Computed values

Q: What does SOGGA give for MgNi2Ga in P4/mmm?
A: The conventional cell volume is 50.78 Å³, the number of formula units Z is 1 and the volume per atom is 12.69 Å³.

Q: What does r2SCAN+rVV10 give for ScAsSe2S in Pnma?
A: The unit cell volume (Z = 4) is 482.2 Å³.

Task: estimate the r2SCAN+U result for Sr15CaCu8Ir8O48 in I-4.
Answer: volume of the conventional unit cell 1960 Å³ and number of atoms in the cell 160

Q: What does MACE-MPA-0 (machine-learned potential) give for WFeIr2 in P4/mmm?
A: The cell volume is 55.78 Å³ and the number of formula units Z is 1.

Task: estimate the r2SCAN+rVV10 result for CoC2N2H8(C2O4) in C2/m.
Answer: cell volume V (Z = 2) 321.5 Å³

Q: What does GGA-PBEsol give for NbS2Cl2 in C2/m?
A: The unit cell volume (20 atoms) is 457.4 Å³.

Task: estimate the rev-vdW-DF2 result for Sn3STe5 in P3m1 (remark: doubtful).
Answer: volume of the unit cell (Z = 1) 265.0 Å³

Task: estimate the r2SCAN+rVV10 result for In2Si4O11 in P-1.
Answer: volume of the unit cell (Z = 1) 248.2 Å³ and volume per atom 14.60 Å³

Q: What does r²SCAN give for AgNbS3 in Cmcm?
A: The volume of the unit cell (Z = 4) is 372.6 Å³.

Task: estimate the GGA-PBEsol result for anti-K2NiF4-type Ba4As2O.
Answer: cell volume V (Z = 2) 454.8 Å³

Q: What does GGA-PBE give for TaTe4 in P4/mcc?
A: The cell volume V is 304.1 Å³ and the number of atoms in the cell is 10.

Q: What does r2SCAN+D3(BJ) give for ZrHf2S2Se4 in P3m1?
A: The cell volume V is 219.2 Å³ and the number of formula units Z is 1.

Task: estimate the PET-OMAD-S (machine-learned potential) result for Cs2PbBrI5 in I4mm.
Answer: unit cell volume (Z = 2) 763.9 Å³

Q: What does r²SCAN give for In2MoO6 in P6_3/mcm?
A: The cell volume V is 214.2 Å³ and the number of formula units Z is 2.

Task: estimate the rVV10 result for Se in R-3m.
Answer: volume of the conventional unit cell (hexagonal axes, 6 atoms) 162.3 Å³ and volume per atom 27.05 Å³

Task: estimate the WC result for Li2MgGeSe2S2 in C2.
Answer: conventional cell volume 359.5 Å³ and number of formula units Z 2